{"compound": "VMoIrSi", "space_group": "F-43m, cubic", "method": "DFT-r2SCAN", "unscreened free-carrier plasma energy ħω_p [eV]": 2.73, "energy of the lowest-lying plasmon [eV]": 21.28, "solar absorptance at zero transmittance [%]": 42, "daylight transmittance of a 10 nm film [%]": 8, "absorptive part ε_2 of the interband dielectric function averaged from 800 to 2500 nm": 15}
{"compound": "R-3m NaHF2(01-12) on P2/c InTaO4(010), fit 2", "method": "r²SCAN+rVV10", "work of separation per unit area [J/m^2]": 0.770, "minimum distance across the interface d_min [Å]": 2.23, "dipole-induced potential shift at the interface [eV]": -1.55}
{"compound": "Sr8Mn3N8", "space_group": "C2/m, monoclinic", "method": "DFT-r2SCAN", "magnetisation μ_0M [T]": 0.032, "DOS spin polarization at E_F [%]": -91}
{"compound": "BiInS2", "space_group": "R3m, rhombohedral", "method": "r²SCAN+rVV10", "mean on-site force constant Φ_ii of Bi [N/m]": 89, "mean on-site force constant Φ_ii of In [N/m]": 27, "mean on-site force constant Φ_ii of S [N/m]": 64}